First-principles data

calcium arsenate fluoride (Ca5(AsO4)3F) (space group No. 176); r2SCAN, averaged at 300 K, over all directions; avg. mh*: 23.98 m_e
AgAlO2 (space group P63/mmc); r2SCAN, without spin-orbit coupling, averaged at 300 K, over all directions; avg. mh*: 2.61 m_e